Simulation summary

MnAlCr2Se6 in R3, at 300 K | r²SCAN (remark: metallic, and in good metals electrons carry most of the heat; the lattice part leaves out scattering by electrons, so may be too high) | κ_L,a: 4.1 W/(m·K) | κ_L along b: 4.1 W/(m·K) | κ_lat (c axis): 5.4 W/(m·K)